Simulation summary

PdTeS in P212121 by r2SCAN+rVV10 => density ρ 6.42 g/cm³, energy relative to competing phases 35 meV/atom, cohesive energy 3.65 eV atom⁻¹
cubic double perovskite Ba2CaOsO6 by DFT-r2SCAN => density ρ 6.82 g/cm³, energy relative to competing phases -63 meV/atom, cohesive energy 5.67 eV atom⁻¹
MnF3 in I4122 by r2SCAN+U => density ρ 2.34 g/cm³, energy relative to competing phases 120 meV/atom; vs lab value: MnF3 (triclinic, distorted rhombohedral, P-1): density 3.66 g/cm³ (powder, X-ray diffraction)
Ca2HfNF5 in Imm2 by DFT-r2SCAN => density ρ 5.29 g/cm³, energy relative to competing phases 178 meV/atom, cohesive energy 5.79 eV atom⁻¹
SnTe in R3m by r2SCAN+rVV10 => density ρ 6.40 g/cm³, energy relative to competing phases -56 meV/atom, cohesive energy 3.27 eV atom⁻¹; vs lab value: SnTe (Fm-3m): density 6.45 g/cm³ (298 K), cohesive energy 568 kJ/mol (heats of formation)
Pt2CuGa in P4/mmm by DFT-r2SCAN => density ρ 15.56 g/cm³, energy relative to competing phases 6 meV/atom, cohesive energy 5.04 eV atom⁻¹, total density of states (TDOS) at EF 0.19 per eV per atom
SrS4O13 in C2/c by r2SCAN+rVV10 => density ρ 2.56 g/cm³, energy relative to competing phases 30 meV/atom, cohesive energy 4.47 eV atom⁻¹
BaSiAs2 in C2/c by DFT-r2SCAN => density ρ 4.81 g/cm³, cohesive energy 3.87 eV atom⁻¹